When K2HfO3 (space group P63/mcm) is calculated with DFT-r2SCAN, the ΔHf is -2.7 eV/atom.
We ran DFT-PBE on Mg4CdO5 (space group I4/m) and found that its atomic volume is 11 A^3/atom.
We ran HSE06@PBE on GaBNP (space group P3m1, no. 156) (+3% biaxial strain in the (0001) plane) and found that its theoretical Eg^dir is 1.144 eV.
We ran r2SCAN linear response on K2CuBr2Cl2 (space group Cmmm, no. 65) and found that its energy width of the spin-wave dispersion from a linear-response (LR) calculation is 31 meV, its paramagnetic Curie temperature θp from linear-response theory is -58 K and its magnon velocity vm calculated by the linear-response method is 24.7 km s⁻¹.
We ran DFT-HSE06 on MnIn2O4 (space group Fd-3m, no. 227) and found that its magnetization M is 0.0 μB/atom.
When KMg2Zn2P3 (space group R-3m, no. 166) is calculated with LAK, the atomic volume is 22 A^3/atom.
When ordered AlP0.5Sb0.5 (space group P-4m2, no. 115) (+1% uniaxial strain along [100]) is calculated with DFT-PBEsol, the longitudinal sound speed in the polycrystalline material is 5.711 km s⁻¹, the transverse acoustic velocity vT in polycrystalline form is 3.207 km s⁻¹ and the Debye temperature from elastic wave velocities is 365.6 K.
When PSBr (space group Ama2, no. 40) is calculated with optB86b-vdW, the density is 2.81 g cm⁻³.
We ran DFT-r2SCAN on cesium sodium hexacyanocobaltate(III) (space group Fm-3m, no. 225) and found that its theoretical bandgap energy is 4.9 eV.
We ran DFT-PBEsol on ordered Si0.5Sn0.5 (space group P63mc, no. 186) (+2.25% biaxial strain in the (0001) plane) and found that its minimum optical phonon frequency ω_min at the Γ point (imaginary modes negative) is 45.39 cm-1.
We ran GW (G0W0 from PBE) on ordered AlSb0.75As0.25 (space group P-43m, no. 215) and found that its theoretical bandgap energy is 1.4 eV.
We ran DFT-PBEsol on TiAgCuAl (space group P4mm, no. 99) and found that its elastic constant C13 is 118.1 GPa, its elastic constant C33 is 152.4 GPa, its elastic constant C44 is 91.37 GPa, its polarization-averaged intraband plasma energy is 4.928 eV, its basal-plane Drude plasma energy ħω_p is 5.088 eV and its Drude plasma energy ħω_p along the c axis is 4.591 eV.